Computed values

Calculations on KNiZn₃F₉ (P6̄c2) with PBE+U (remark: another spin order may be lower) yield a net moment of 2.00 μB/formula unit.